Computed values

With r²SCAN, we obtain for Mn7Al12 (space group P-1) a stiffness coefficient c44 of 79.4 GPa, a stiffness coefficient c55 of 71.7 GPa, a stiffness coefficient c66 of 80.9 GPa, a stiffness coefficient c14 of 0.2 GPa, a stiffness coefficient c15 of -9.6 GPa and a stiffness coefficient c16 of 3.0 GPa. Calculations on silver magnesium tin sulfide (Ag2MgSnS4) (space group I-4) with r²SCAN yield a stiffness coefficient c16 of -0.2 GPa. Calculations on La3Zn8In3 (space group Immm) with r²SCAN yield a stiffness coefficient c44 of 44.5 GPa, a stiffness coefficient c55 of 37.5 GPa and a stiffness coefficient c66 of 49.1 GPa. With r²SCAN, we obtain for the Rh-In-Sn compound Rh4In3Sn (space group I4/mmm) a stiffness coefficient c11 of 245 GPa, a stiffness coefficient c12 of 118 GPa, a stiffness coefficient c13 of 148 GPa, a stiffness coefficient c33 of 212 GPa, a stiffness coefficient c44 of 76.2 GPa and a stiffness coefficient c66 of 82.6 GPa.